[r²SCAN+U] SrMo3O6(PO4)2 [P21/m] (remark: without LO-TO splitting): highest-frequency Γ mode without LO–TO splitting = 1165 1/cm